[r²SCAN+U] WMnRa2O6 [Fm-3m]: NN W–O separation = 1.94 Å, NN Mn–O separation = 2.23 Å, NN Ra–O separation = 2.95 Å
[r2SCAN meta-GGA] RuW3 [Immm], on the lattice of V3Ru: lowest zone-center optical phonon frequency (negative if imaginary) = 126.7 cm^-1
[r2SCAN meta-GGA] Rb3Ta3O12B2 [P-62m]: Rb 4p electron count per atom (filled states) = 6.0, centroid of the occupied Rb 4p PDOS (E_VBM = 0) = -8.44 eV, Ta 5d electron count per atom (filled states) = 2.4, centroid of the occupied Ta 5d PDOS (E_VBM = 0) = -3.65 eV, B 2p electron count per atom (filled states) = 1.1, centroid of the occupied B 2p PDOS (E_VBM = 0) = -4.42 eV
[r2SCAN meta-GGA] chalcopyrite AlAgS2: electric field gradient V_zz at S = -4.42 ×10²¹ V/m², η of the EFG at S = 0.87, abs(C_Q) for S = 7.42 MHz, highest S NQR frequency = 4.15 MHz